orthorhombic As3 La4 P1 Pd2 Pt2 (Pmm2) by DFT-PBEsol -> unit cell volume 257.5 Å³, number of formula units Z 1
cubic Ag1 Au1 Sn1 (F-43m) by DFT-PBEsol -> unit cell volume (12 atoms) 261.2 Å³
hexagonal Mn1 P1 Sc1 (P-62m) by DFT-r2SCAN -> unit cell volume (9 atoms) 138.2 Å³
LuSI (R-3m) by vdW-DF-cx -> unit cell volume (hexagonal axes) 527.2 Å³, number of formula units Z 6
monoclinic Ge4 O9 Sr1 (C2) by HISS -> unit cell volume (Z = 2) 346.5 Å³
trigonal Ni7 Ru1 Si4 (P-3m1) by revPBE -> unit cell volume (Z = 1) 138.7 Å³
ScTiRuIn (P4mm) by DFT-HSE06 -> unit cell volume 71.23 Å³, number of formula units Z 1
TaCoIr2 (I-4m2) by DFT-PBEsol -> unit cell volume 110.6 Å³, number of atoms in the cell 8, volume per atom 13.82 Å³